First-principles data

1. tetragonal thulium phosphate (TmPO$_4$) in I4$_1$/amd, electrons: HSE06 hybrid DFT thermopower S with 1e+18 carriers/cm³ at 300 K -419 uV/K, thermopower S with 1e+19 carriers/cm³ at 300 K -235 uV/K, thermopower S with 1e+20 carriers/cm³ at 300 K -141 uV/K, thermopower S with 1e+21 carriers/cm³ at 300 K -79 uV/K
2. monoclinic Ge$_3$Se$_2$S in C2/m, holes: HSE06+SOC thermopower S with 1e+18 carriers/cm³ at 300 K 232 uV/K, thermopower S with 1e+19 carriers/cm³ at 300 K 95 uV/K, thermopower S with 1e+20 carriers/cm³ at 300 K 38 uV/K
3. orthorhombic NaTa$_3$N$_5$ in Cmcm, holes: r2SCAN+SOC (remark: The undoped crystal's own electrons and holes change the coefficient by 10 μV/K or more up to 10²¹ per cm³ at 300 K, up to 10²¹ at 600 K and up to 10²¹ at 900 K, and the second set's often at heavier doping and lower temperature too. Those values hang on the overlap, and on giving electrons and holes the same relaxation time. r2SCAN can close a real gap. HSE06 gives these bands no gap) thermopower S with 1e+18 carriers/cm³ at 300 K 6 uV/K, thermopower S with 1e+19 carriers/cm³ at 300 K 6 uV/K, thermopower S with 1e+21 carriers/cm³ at 300 K 2 uV/K
4. spinel magnesium scandium sulfide, electrons: r2SCAN+SOC thermopower S with 1e+18 carriers/cm³ at 300 K -452 uV/K, thermopower S with 1e+19 carriers/cm³ at 300 K -264 uV/K, thermopower S with 1e+20 carriers/cm³ at 300 K -135 uV/K, thermopower S with 1e+21 carriers/cm³ at 300 K -50 uV/K
5. monoclinic LiSrSbS$_3$ in P2$_1$/c, electrons: r2SCAN+SOC thermopower S with 1e+18 carriers/cm³ at 300 K -414 uV/K, thermopower S with 1e+19 carriers/cm³ at 300 K -224 uV/K, thermopower S with 1e+20 carriers/cm³ at 300 K -79 uV/K, thermopower S with 1e+21 carriers/cm³ at 300 K -23 uV/K
6. tetragonal TlAgI$_2$ in I4/mcm, electrons: HSE06+SOC thermopower S with 1e+18 carriers/cm³ at 300 K -401 uV/K, thermopower S with 1e+19 carriers/cm³ at 300 K -211 uV/K, thermopower S with 1e+20 carriers/cm³ at 300 K -70 uV/K
7. Hg2SnSiP4 in I-4, holes: r2SCAN+SOC (remark: The undoped crystal's own electrons and holes change the coefficient by 10 μV/K or more up to 10¹⁸ per cm³ at 900 K, and the second set's often at heavier doping and lower temperature too. Those values hang on the gap, and on giving electrons and holes the same relaxation time. r2SCAN usually makes a gap too narrow. HSE06 gives these bands a gap of 1.17 eV) thermopower S with 1e+18 carriers/cm³ at 300 K 526 uV/K, thermopower S with 1e+19 carriers/cm³ at 300 K 334 uV/K, thermopower S with 1e+20 carriers/cm³ at 300 K 167 uV/K, thermopower S with 1e+21 carriers/cm³ at 300 K 58 uV/K
8. monoclinic Ba$_3$Ag$_2$S$_4$ in C2/m, electrons: HSE06+SOC thermopower S with 1e+18 carriers/cm³ at 300 K -360 uV/K, thermopower S with 1e+19 carriers/cm³ at 300 K -180 uV/K, thermopower S with 1e+20 carriers/cm³ at 300 K -98 uV/K, thermopower S with 1e+21 carriers/cm³ at 300 K -20 uV/K